Calculated properties

r²SCAN gives tetragonal SrMg8Ag4 (space group I4/mmm) an Im ε_inter at ħω = 3 eV of 5.9 and an Im ε_inter at ħω = 5 eV of 2.1.

r²SCAN predicts that HfGa4Al (space group P21/m) has an Im ε_inter at ħω = 3 eV of 23 and an Im ε_inter at ħω = 5 eV of 7.8.

r²SCAN predicts that monoclinic Ca3MgZn3 (space group P2_1/m) has an Im ε_inter at ħω = 0.5 eV of 108, an Im ε_inter at ħω = 0.75 eV of 48, an Im ε_inter at ħω = 1 eV of 26, an Im ε_inter at ħω = 1.25 eV of 19, an Im ε_inter at ħω = 1.5 eV of 14 and an Im ε_inter at ħω = 2 eV of 8.1.

r²SCAN predicts that rhombohedral BaSr2Zn9 (space group R-3m) has an Im ε_inter at ħω = 0.5 eV of 95, an Im ε_inter at ħω = 0.75 eV of 76, an Im ε_inter at ħω = 1 eV of 58, an Im ε_inter at ħω = 1.25 eV of 38, an Im ε_inter at ħω = 1.5 eV of 28 and an Im ε_inter at ħω = 2 eV of 9.9.

r²SCAN predicts that tetragonal Ba2Zn3AlSn4 (space group P-4m2) has an Im ε_inter at ħω = 3 eV of 17 and an Im ε_inter at ħω = 5 eV of 5.3.

r²SCAN predicts that hexagonal YPd3AuB (space group P6/mmm) has an Im ε_inter at ħω = 0.5 eV of 35, an Im ε_inter at ħω = 0.75 eV of 44, an Im ε_inter at ħω = 1 eV of 39, an Im ε_inter at ħω = 1.25 eV of 31, an Im ε_inter at ħω = 1.5 eV of 28 and an Im ε_inter at ħω = 2 eV of 15.

r²SCAN predicts that tetragonal Ba2Pt4InSb3 (space group P-4m2) has an Im ε_inter at ħω = 0.5 eV of 55, an Im ε_inter at ħω = 0.75 eV of 34, an Im ε_inter at ħω = 1 eV of 22, an Im ε_inter at ħω = 1.25 eV of 17, an Im ε_inter at ħω = 1.5 eV of 16 and an Im ε_inter at ħω = 2 eV of 16.

r²SCAN predicts that tetragonal VNiRh6 (space group I4/mmm) has an Im ε_inter at ħω = 0.5 eV of 163, an Im ε_inter at ħω = 0.75 eV of 108, an Im ε_inter at ħω = 1 eV of 103, an Im ε_inter at ħω = 1.25 eV of 87, an Im ε_inter at ħω = 1.5 eV of 63 and an Im ε_inter at ħω = 2 eV of 38.

r²SCAN gives trigonal SrY3Pt8 (space group P3m1) an Im ε_inter at ħω = 3 eV of 16 and an Im ε_inter at ħω = 5 eV of 6.1.

r²SCAN gives rhombohedral Ir3Sn4 (space group R-3m) an Im ε_inter at ħω = 3 eV of 13 and an Im ε_inter at ħω = 5 eV of 11.

r²SCAN gives trigonal Sc3Mg2Al (space group P-3m1) an Im ε_inter at ħω = 3 eV of 10 and an Im ε_inter at ħω = 5 eV of 8.3.

r²SCAN gives tetragonal YNiRuSi2 (space group I-4m2) an Im ε_inter at ħω = 3 eV of 9.9 and an Im ε_inter at ħω = 5 eV of 6.9.

r²SCAN gives rhombohedral Sc4Ni2PdIn (space group R-3m) an Im ε_inter at ħω = 3 eV of 9.5 and an Im ε_inter at ħω = 5 eV of 9.5.

r²SCAN gives orthorhombic ZrBeCd (space group Cmcm) an Im ε_inter at ħω = 0.5 eV of 24, an Im ε_inter at ħω = 0.75 eV of 22, an Im ε_inter at ħω = 1 eV of 26, an Im ε_inter at ħω = 1.25 eV of 27, an Im ε_inter at ħω = 1.5 eV of 32 and an Im ε_inter at ħω = 2 eV of 35.

r²SCAN predicts that tetragonal Sc2CrRh5B2 (space group P4/mbm) has an Im ε_inter at ħω = 0.5 eV of 66, an Im ε_inter at ħω = 0.75 eV of 62, an Im ε_inter at ħω = 1 eV of 34, an Im ε_inter at ħω = 1.25 eV of 28, an Im ε_inter at ħω = 1.5 eV of 27 and an Im ε_inter at ħω = 2 eV of 22.

r²SCAN gives tetragonal YMnFeB2 (space group I-4m2) an Im ε_inter at ħω = 3 eV of 12 and an Im ε_inter at ħω = 5 eV of 7.4.